With r²SCAN, we obtain for CaMgIn6 (space group P4/mmm) an absorptive part of the interband relative permittivity at 0.5 eV of 112, an absorptive part of the interband relative permittivity at 0.75 eV of 82, an absorptive part of the interband relative permittivity at 1 eV of 65, an absorptive part of the interband relative permittivity at 1.25 eV of 40, an absorptive part of the interband relative permittivity at 1.5 eV of 25 and an absorptive part of the interband relative permittivity at 2 eV of 13. With r²SCAN, we obtain for Zn2Mg10La (space group No. 69) an absorptive part of the interband relative permittivity at 0.5 eV of 93, an absorptive part of the interband relative permittivity at 0.75 eV of 73, an absorptive part of the interband relative permittivity at 1 eV of 58, an absorptive part of the interband relative permittivity at 1.25 eV of 55, an absorptive part of the interband relative permittivity at 1.5 eV of 45 and an absorptive part of the interband relative permittivity at 2 eV of 20. Calculations on Zn6PdRh (space group No. 123) with r²SCAN yield an absorptive part of the interband relative permittivity at 0.5 eV of 80, an absorptive part of the interband relative permittivity at 0.75 eV of 29, an absorptive part of the interband relative permittivity at 1 eV of 18, an absorptive part of the interband relative permittivity at 1.25 eV of 8.6, an absorptive part of the interband relative permittivity at 1.5 eV of 6.6 and an absorptive part of the interband relative permittivity at 2 eV of 5.2. Calculations on Sr3Ag2Ge3 (space group Cmcm) with r²SCAN yield an absorptive part of the interband relative permittivity at 0.5 eV of 20, an absorptive part of the interband relative permittivity at 0.75 eV of 17, an absorptive part of the interband relative permittivity at 1 eV of 9.0, an absorptive part of the interband relative permittivity at 1.25 eV of 9.5, an absorptive part of the interband relative permittivity at 1.5 eV of 12 and an absorptive part of the interband relative permittivity at 2 eV of 15. Calculations on AlZn2Pd3 (space group No. 164) with r²SCAN yield an absorptive part of the interband relative permittivity at 3 eV of 6.1 and an absorptive part of the interband relative permittivity at 5 eV of 8.1. With r²SCAN, we obtain for Ga2In5Mg (space group No. 139) an absorptive part of the interband relative permittivity at 3 eV of 4.2 and an absorptive part of the interband relative permittivity at 5 eV of 1.2. Calculations on ZnPt5Fe4 (space group No. 123) with r²SCAN yield an absorptive part of the interband relative permittivity at 3 eV of 16 and an absorptive part of the interband relative permittivity at 5 eV of 6.5. Calculations on Ca3La3Pt4 (space group Amm2) with r²SCAN yield an absorptive part of the interband relative permittivity at 0.5 eV of 63, an absorptive part of the interband relative permittivity at 0.75 eV of 44, an absorptive part of the interband relative permittivity at 1 eV of 34, an absorptive part of the interband relative permittivity at 1.25 eV of 28, an absorptive part of the interband relative permittivity at 1.5 eV of 23 and an absorptive part of the interband relative permittivity at 2 eV of 9.5. Calculations on Ga4Pt7La3 (space group No. 12) with r²SCAN yield an absorptive part of the interband relative permittivity at 0.5 eV of 66, an absorptive part of the interband relative permittivity at 0.75 eV of 48, an absorptive part of the interband relative permittivity at 1 eV of 33, an absorptive part of the interband relative permittivity at 1.25 eV of 28, an absorptive part of the interband relative permittivity at 1.5 eV of 23 and an absorptive part of the interband relative permittivity at 2 eV of 18. With r²SCAN, we obtain for Cu4Zr3Mg (space group No. 139) an absorptive part of the interband relative permittivity at 0.5 eV of 99, an absorptive part of the interband relative permittivity at 0.75 eV of 53, an absorptive part of the interband relative permittivity at 1 eV of 29, an absorptive part of the interband relative permittivity at 1.25 eV of 20, an absorptive part of the interband relative permittivity at 1.5 eV of 16 and an absorptive part of the interband relative permittivity at 2 eV of 13. Calculations on Ga4Ru5W (space group No. 123) with r²SCAN yield an absorptive part of the interband relative permittivity at 0.5 eV of 57, an absorptive part of the interband relative permittivity at 0.75 eV of 37, an absorptive part of the interband relative permittivity at 1 eV of 17, an absorptive part of the interband relative permittivity at 1.25 eV of 14, an absorptive part of the interband relative permittivity at 1.5 eV of 14 and an absorptive part of the interband relative permittivity at 2 eV of 17. Calculations on CuAg2Al6 (space group Immm) with r²SCAN yield an absorptive part of the interband relative permittivity at 3 eV of 22 and an absorptive part of the interband relative permittivity at 5 eV of 4.2. With r²SCAN, we obtain for Li3ZnGa (space group P21/m) an absorptive part of the interband relative permittivity at 0.5 eV of 28, an absorptive part of the interband relative permittivity at 0.75 eV of 33, an absorptive part of the interband relative permittivity at 1 eV of 26, an absorptive part of the interband relative permittivity at 1.25 eV of 17, an absorptive part of the interband relative permittivity at 1.5 eV of 11 and an absorptive part of the interband relative permittivity at 2 eV of 8.6. With r²SCAN, we obtain for Pd6Ge2P (space group No. 189) an absorptive part of the interband relative permittivity at 3 eV of 11 and an absorptive part of the interband relative permittivity at 5 eV of 8.7. Calculations on Pt7Ir (space group No. 225) with r²SCAN yield an absorptive part of the interband relative permittivity at 3 eV of 11 and an absorptive part of the interband relative permittivity at 5 eV of 4.3. With r²SCAN, we obtain for Ga8Au2Pt3 (space group No. 65) an absorptive part of the interband relative permittivity at 3 eV of 14 and an absorptive part of the interband relative permittivity at 5 eV of 5.9. With r²SCAN, we obtain for Ti4CP2N (space group P-3m1) an absorptive part of the interband relative permittivity at 0.5 eV of 30, an absorptive part of the interband relative permittivity at 0.75 eV of 33, an absorptive part of the interband relative permittivity at 1 eV of 30, an absorptive part of the interband relative permittivity at 1.25 eV of 28, an absorptive part of the interband relative permittivity at 1.5 eV of 24 and an absorptive part of the interband relative permittivity at 2 eV of 20. Calculations on Ga2CuPdLa (space group No. 119) with r²SCAN yield an absorptive part of the interband relative permittivity at 3 eV of 7.1 and an absorptive part of the interband relative permittivity at 5 eV of 8.5. Calculations on Ni2Ti4Zr (space group No. 65) with r²SCAN yield an absorptive part of the interband relative permittivity at 3 eV of 14 and an absorptive part of the interband relative permittivity at 5 eV of 7.4. Calculations on Ga2In6Ag (space group No. 12) with r²SCAN yield an absorptive part of the interband relative permittivity at 3 eV of 7.0 and an absorptive part of the interband relative permittivity at 5 eV of 1.5. Calculations on CoZr4P (space group No. 124) with r²SCAN yield an absorptive part of the interband relative permittivity at 0.5 eV of 95, an absorptive part of the interband relative permittivity at 0.75 eV of 57, an absorptive part of the interband relative permittivity at 1 eV of 45, an absorptive part of the interband relative permittivity at 1.25 eV of 36, an absorptive part of the interband relative permittivity at 1.5 eV of 28 and an absorptive part of the interband relative permittivity at 2 eV of 21. Calculations on Mg5Pt4Ag (space group P4/mmm) with r²SCAN yield an absorptive part of the interband relative permittivity at 0.5 eV of 78, an absorptive part of the interband relative permittivity at 0.75 eV of 35, an absorptive part of the interband relative permittivity at 1 eV of 25, an absorptive part of the interband relative permittivity at 1.25 eV of 19, an absorptive part of the interband relative permittivity at 1.5 eV of 18 and an absorptive part of the interband relative permittivity at 2 eV of 14. With r²SCAN, we obtain for Al2Ga4Ca (space group No. 63) an absorptive part of the interband relative permittivity at 3 eV of 23 and an absorptive part of the interband relative permittivity at 5 eV of 6.1. Calculations on Rh2La2Ge (space group No. 15) with r²SCAN yield an absorptive part of the interband relative permittivity at 3 eV of 18 and an absorptive part of the interband relative permittivity at 5 eV of 8.7. With r²SCAN, we obtain for SnGa3Sc4 (space group No. 44) an absorptive part of the interband relative permittivity at 3 eV of 11 and an absorptive part of the interband relative permittivity at 5 eV of 11. Calculations on Ba3Au2Zn (space group P4/mmm) with r²SCAN yield an absorptive part of the interband relative permittivity at 3 eV of 2.4 and an absorptive part of the interband relative permittivity at 5 eV of 4.5. Calculations on AlScB3 (space group No. 63) with r²SCAN yield an absorptive part of the interband relative permittivity at 3 eV of 11 and an absorptive part of the interband relative permittivity at 5 eV of 12. Calculations on Cu2Ca3Si3 (space group No. 63) with r²SCAN yield an absorptive part of the interband relative permittivity at 0.5 eV of 22, an absorptive part of the interband relative permittivity at 0.75 eV of 17, an absorptive part of the interband relative permittivity at 1 eV of 18, an absorptive part of the interband relative permittivity at 1.25 eV of 16, an absorptive part of the interband relative permittivity at 1.5 eV of 13 and an absorptive part of the interband relative permittivity at 2 eV of 17. Calculations on ordered Hf0.5Zr0.5Bi2 (space group No. 97) with r2SCAN+rVV10 yield an absorptive part of the interband relative permittivity at 3 eV of 22 and an absorptive part of the interband relative permittivity at 5 eV of 10. With r²SCAN, we obtain for In2Mg5Ca (space group No. 71) an absorptive part of the interband relative permittivity at 0.5 eV of 41, an absorptive part of the interband relative permittivity at 0.75 eV of 31, an absorptive part of the interband relative permittivity at 1 eV of 41, an absorptive part of the interband relative permittivity at 1.25 eV of 47, an absorptive part of the interband relative permittivity at 1.5 eV of 49 and an absorptive part of the interband relative permittivity at 2 eV of 31. Calculations on InZn5Ba2 (space group No. 63) with r²SCAN yield an absorptive part of the interband relative permittivity at 3 eV of 11 and an absorptive part of the interband relative permittivity at 5 eV of 3.9. Calculations on Sn4Rh2Y3 (space group No. 12) with r²SCAN yield an absorptive part of the interband relative permittivity at 3 eV of 13 and an absorptive part of the interband relative permittivity at 5 eV of 9.6.